Computed values

PtTc₃Zr₄ in Im3̄m, no. 229 by isotropic Eliashberg theory in r2SCAN → superconducting critical temperature T_c (isotropic Migdal–Eliashberg, r2SCAN) 0.0 K
PdLi₂Ge in F4̄3m, no. 216 by isotropic Eliashberg theory in r2SCAN → superconducting critical temperature T_c (isotropic Migdal–Eliashberg, r2SCAN) 1.1 K
AgCa₂Si₃ in Fmmm, no. 69 by isotropic Eliashberg theory in r2SCAN → superconducting critical temperature T_c (isotropic Migdal–Eliashberg, r2SCAN) 0.0 K
Al₂Ba₂GeSi in P6̄m2, no. 187 by isotropic Eliashberg theory in r2SCAN → superconducting critical temperature T_c (isotropic Migdal–Eliashberg, r2SCAN) 8.4 K
ZnRh₂Mo in P4/mmm, no. 123 by isotropic Eliashberg theory in r2SCAN → superconducting critical temperature T_c (isotropic Migdal–Eliashberg, r2SCAN) 1.5 K
PdBa₂ in R3̄m, no. 166 by isotropic Eliashberg theory in r2SCAN → superconducting critical temperature T_c (isotropic Migdal–Eliashberg, r2SCAN) 0.0 K